Calculated properties

hexagonal NiPdCo4 (space group P-6m2, No. 187)
functional: PBEsol+DMFT
electronic heat capacity coefficient γ: 105.96 mJ/(mol K²)

IrRhZnSi (space group F-43m)
functional: PBEsol+DMFT
electronic heat capacity coefficient γ: 4.376 mJ/(mol K²)